DFT results

Compound & Symmetry & Functional & Result \\
\hline
ScGa$_{2}$Al$_{3}$N$_{6}$ & #12 & SevenNet-0 (machine-learned potential) & conventional cell volume (24 atoms) 221.3 Å³ \\
LiMgSbO4 & I-4 & r²SCAN & conventional cell volume (Z = 16) 1251 Å³; volume per atom 11.17 Å³ \\
C12H12F6N4Si & P-1 & r²SCAN+rVV10 & conventional cell volume 311.5 Å³; number of atoms in the cell 35 \\
CsMn$_{2}$P$_{2}$ & #139 & GGA-PBE & conventional cell volume (Z = 2) 215.9 Å³; volume per atom 21.59 Å³ \\